Computed values

## Al2CrCuS8Ti2 (Cm)
r²SCAN results
elastic stiffness constant C11: 158 GPa
elastic stiffness constant C12: 62.0 GPa
elastic stiffness constant C13: 60.7 GPa
elastic stiffness constant C22: 159 GPa
elastic stiffness constant C23: 59.2 GPa
elastic stiffness constant C33: 182 GPa

## Au6K4S5 (P-62c)
r²SCAN+rVV10 results
B/G: 2.88
speed of longitudinal sound waves: 2.48 km/s
shear wave velocity: 1.21 km/s
mean sound velocity v_m: 1.36 km/s
Debye temperature: 137 K
minimum lattice thermal conductivity κ_min: 0.31 W/m·K

## Cd3Se4TeZn2 (Cm), Se_Cd (q = 0) (site 2 of 3), 30-atom cell
GGA-PBEsol results
computed HOMO-LUMO energy gap ΔE_HL: 0.179 eV

## Cr3Sn2Te8 (C2/m)
HSE results
computed energy band gap: 0.00 eV

## trizinc tellurate (Zn3TeO6) (C2/c)
r²SCAN results
hole mass 8° off [10−1]: 2.2 m₀
m_h* along b: 3.5 m₀
hole mass 12° off [101]: 5.2 m₀

## BaHf2O7Sr2 (I4/mmm)
r²SCAN results
avg. Bader vol. (Ba): 22.1 Å^3
avg. Bader vol. (Sr): 17.6 Å^3
avg. Bader vol. (Hf): 9.6 Å^3
avg. Bader vol. (O): 14.8 Å^3

## CoIn3Y4 (P4/mmm)
r²SCAN results
bulk modulus B: 65 GPa

## C4H3N3O4 (P21/c)
r²SCAN+rVV10 results
formation energy relative to the convex hull: 334 meV atom⁻¹
E_coh per atom: 4.97 eV atom⁻¹
density: 1.93 g/cm^3

## AgCu2Sn4 (C2/m), on the lattice of NiCu2Sn4
r²SCAN results
Debye temperature Θ_D from the average sound velocity: 227.9 K

## Ca2GaRh5Si2 (P4/mbm)
r²SCAN results
3p orbital population per Si atom (occupied states): 2.8
Si 3p-band center vs. E_F (occupied states): -4.33 eV

## Sr4LaMn5O13 (P2/m)
HSE results
computed energy gap for one spin direction: 3.83 eV

## Al3GaIn2P6 (C222)
GGA-PBEsol results
isotropic aggregate V_P: 6.126 km/s
aggregate shear-wave velocity V_S: 3.392 km/s
Debye temperature Θ_D from the average sound velocity: 402.1 K